Simulation summary

Calculations on MoSiGe (P3₂12) with hybrid DFT (HSE06) yield a unit cell volume of 125.8 Å³, a number of atoms in the cell of 9 and a volume per atom of 13.98 Å³. With DFT (r2SCAN), we obtain for AlSn (P6̄m2) a volume of the conventional unit cell of 49.43 Å³ and a number of formula units Z of 1. Calculations on Ba₂ZrSnO₆ (Fm3̄m) with optB88-vdW yield a unit cell volume (40 atoms) of 595.9 Å³ and a volume per atom of 14.90 Å³. With DFT-PBEsol, we obtain for TiRhAs (F4̄3m) a unit cell volume (Z = 4) of 197.6 Å³. Calculations on kappa-phase Hf₉Re₄B with DFT (r2SCAN) yield a volume of the unit cell of 523.6 Å³ and a number of formula units Z of 2. Calculations on LiScI4 (C2/m) with rVV10 yield a conventional cell volume (Z = 2) of 409.5 Å³ and a volume per atom of 34.13 Å³. Calculations on Ge₃Si₅ (I4̄2m) with DFT-PBEsol yield a volume of the conventional unit cell of 334.9 Å³, a number of formula units Z of 2 and a volume per atom of 20.93 Å³. With DFT (r2SCAN), we obtain for Ti₁₁Ta₇Sn₉C₁₂ (Cm) a volume of the unit cell (Z = 2) of 1131 Å³.